DFT results

Task: estimate the r2SCAN meta-GGA result for PtIn6Ge2O9 (space group Fm-3m).
Answer: unit cell volume 1030 Å³ and number of formula units Z 4